{"formula": "CaSO4", "sg": "Pnma, No. 62", "xc": "derived from diffusion Monte Carlo on cohesion (with LDA's fixed nodes) and from the RPA on formation and cohesion (on r2SCAN's orbitals)", "cohesive-energy deficit in the random-phase approximation (RPA) [eV per atom]": 0.28}
{"formula": "TeS2", "sg": "R-3m, No. 166", "xc": "derived from diffusion Monte Carlo on cohesion (with LDA's fixed nodes) and from the RPA on formation and cohesion (on r2SCAN's orbitals)", "cohesive-energy deficit in the random-phase approximation (RPA) [eV per atom]": 0.07}